compound; space group; system; method; remark; E_surf [J/m²]; experimental value
BiInO₃; Pnma; (100) slab; r²SCAN; -; 0.85; -
HgNiO2; R-3m; (01-12) surface; r2SCAN+U; -; 0.51; -
Hf₃TaFe₄; P4/mmm; (110) slab, t_film = 6.5 Å; PET-OMat-S (machine-learned potential); -; 2.17; -
SrPtSn; Pnma; (100) slab; r²SCAN; -; 0.89; -
ZnBeO₂; Pna2₁; (210) slab; r2SCAN+rVV10; -; 1.50; -
PrPd₂Ga₃; P6/mmm; (112̄1) slab; r²SCAN; -; 1.26; -
Y₇Al₂Te₂; Imm2; (010) slab; r²SCAN; -; 0.77; -
CsLuScThTe₂; P4mm; (001) slab; r²SCAN; -; 0.22; -
Co₂Pt; C2/m; (100) slab, terminated by half a layer of Co, with CoPt beneath; r²SCAN; -; 2.26; -
CuO; P21/c; (021) surface; r2SCAN+U+rVV10; may be polar; 1.91; -
Dy₄Be₃Al₃As₉; P3̄m1; (0001) slab; r²SCAN; -; 0.75; -
Zn3Se2S; Cc; (33-1) surface; r2SCAN+rVV10; -; 0.60; -
Ta2VMn3; P-3m1; (01-11) surface, no spin; r²SCAN; -; 3.55; -
Zn₈Be₈Ge₁₆PN₃₁; P1; (101) slab; r²SCAN; -; 1.90; -
Zr₃Se; P4₂/n; (100) slab, Zr-terminated, with Se beneath; r²SCAN; -; 1.64; -
BaMgNiF₆; P3̄1c; (101̄2) slab, terminated by 4 F, with MgNi beneath; r2SCAN+U; -; 0.53; -
LiPtAl₂; Fm3̄m; (331) slab; r²SCAN; -; 1.30; -
Al₂TeS₂; I4₁md; (100) slab; r2SCAN+rVV10; -; 0.72; -
La₂Si; P6̄2m; (112̄0) slab; r²SCAN; -; 0.83; -
NiAs-type FeSb; -; (101̄0) slab, Sb-terminated, with 2 Fe beneath; r²SCAN; -; 0.93; -
orthorhombic NiGe; Pnma; (210) slab, ISPIN = 1; r²SCAN; -; 1.44; -
Cu₃HgTe₂; C2/m; (001) slab; r2SCAN+rVV10; -; 0.23; -
Nb10Ge6C; P-31m; (10-10) surface; r²SCAN; -; 2.00; -
SiO₂; Immm; (015) slab; r²SCAN; -; 1.13; SiO2 (phase not stated): mean surface energy 0.307 J/m² (silica)
(ClF₂)(PF₆); C2/c; (110) slab; r2SCAN+rVV10; -; 0.14; -
NaH₂AsO₄·H₂O; P2₁/m; (100) slab, terminated by half a layer of Na, with 2 O beneath; r2SCAN+rVV10; -; 0.41; -
BaAg₆Sn₂; P4/mmm; (102) slab; r2SCAN+rVV10; -; 0.92; -
Sc₃B₄O; P6̄m2; (0001) slab; r²SCAN; -; 1.65; -
η2-CuAl; C2/m; (511̄) slab; r²SCAN; -; 1.44; -
RbCrSe₂; P3̄m1; (112̄0) slab, t_film = 7.6 Å; SevenNet-0 (machine-learned potential); -; 0.28; -
OsIr₂Al₂Ge₅; I4/mmm; (110) slab; r²SCAN; -; 1.45; -
MgSn₅Te₆; C2/m; (010) slab, t_film = 6.6 Å; r²SCAN; -; 0.44; -